monoclinic Ga7P2As3Sb2 [Cm]; r2SCAN-L; unit-cell volume 665.9 Å³; number of formula units Z 2; volume per atom 23.78 Å³
monoclinic Be2As2O7 [Cm]; r2SCAN+rVV10; conventional cell volume (Z = 2) 236.1 Å³
rhombohedral Mg2AlCr3S8 [R-3m]; r2SCAN; unit cell volume (hexagonal axes) 790.9 Å³; number of formula units Z 3; volume per atom 18.83 Å³
BaAu [Pnma]; r2SCAN; unit cell volume (Z = 4) 268.1 Å³
tetragonal CsAg2CuSe3 [P4_2/mmc]; r2SCAN+rVV10; volume of the conventional unit cell (Z = 2) 362.6 Å³
orthorhombic Rb6AuBiTe [Imm2]; r2SCAN+rVV10; volume of the conventional unit cell 916.7 Å³; number of formula units Z 2
Rb2NaTa3O9 [P-3m1]; MACE-MPA-0 (machine-learned potential); conventional cell volume 198.4 Å³; number of formula units Z 1
orthorhombic La3GeS2 [Immm]; PBEsol; unit cell volume 314.7 Å³; number of formula units Z 2
Co3PtAl2 [Cm]; r2SCAN (remark: doubtful); unit-cell volume 152.1 Å³; number of formula units Z 2; volume per atom 12.67 Å³
orthorhombic HfMoZrCN2 [Cmcm]; PBEsol; unit cell volume (Z = 4) 270.8 Å³
orthorhombic Ca2RuRhN2 [Pmmm]; PBEsol; unit-cell volume 92.35 Å³; number of atoms in the cell 6
rhombohedral Ti3TaC4 [R-3m]; r2SCAN; cell volume (hexagonal axes, Z = 3) 249.6 Å³
tetragonal barium squarate [I4/mcm]; HSE06; unit cell volume (Z = 4) 509.0 Å³
rock salt tin telluride; r2SCAN; cell volume V 258.4 Å³; number of formula units Z 4
orthorhombic HgCdSBr [Cmmm]; rVV10; unit cell volume (32 atoms) 904.6 Å³
monoclinic CASN [Cc]; r2SCAN; unit cell volume 280.3 Å³; number of atoms in the cell 24; volume per atom 11.68 Å³